DFT results

* MoPd₃ in I4/mmm, No. 139, neutral vacancy on the molybdenum sublattice (V_Mo), supercell of 36 atoms: DFT-r2SCAN average displacement of first-nearest-neighbor atoms away from the defect site 0.017 angstrom, maximum host-atom displacement 0.052 angstrom